DFT results

Cr₂FeSrO₈ (P3̄m1); optB88-vdW; density of states N(E) averaged over approximately E_F ± 0.4 eV: 0.272 states/eV per atom; spin polarization P close to the Fermi level: -98.64 %; maximum site-projected spin moment: 3.558 Bohr magnetons
V₃Ca₂O₈ (C2/m); N12; density of states N(E) averaged over approximately E_F ± 0.4 eV: 0.353 states/eV per atom; spin polarization P close to the Fermi level: 95.26 %; maximum site-projected spin moment: 0.964 Bohr magnetons
GaZr₂C (R3m); r²SCAN; density of states N(E) averaged over approximately E_F ± 0.4 eV: 0.394 states/eV per atom
In₂CrSe₂S₂ (Imma), AFM stacking of FM (110) layers; PBEsol; density of states N(E) averaged over approximately E_F ± 0.4 eV: 0.368 states/eV per atom; maximum site-projected spin moment: 2.907 Bohr magnetons; total energy with respect to the ferromagnetically initialized calculation: 72.06 meV per Cr atom
ordered Sr₀.₇₅Ca₀.₂₅PdP (Pmm2); HISS; density of states N(E) averaged over approximately E_F ± 0.4 eV: 0.202 states/eV per atom
Mn₂₃C₆ (Fm3̄m), at 6 gigapascals; PBEsol (remark: doubtful); density of states N(E) averaged over approximately E_F ± 0.4 eV: 1.140 states/eV per atom; spin polarization P close to the Fermi level: 5.37 %; maximum site-projected spin moment: 1.487 Bohr magnetons
AlCu₂Ag₂ (P3m1); optB88-vdW; density of states N(E) averaged over approximately E_F ± 0.4 eV: 0.269 states/eV per atom
ZnCuBa₂ (P6₃/mmc); GAM; density of states N(E) averaged over approximately E_F ± 0.4 eV: 0.871 states/eV per atom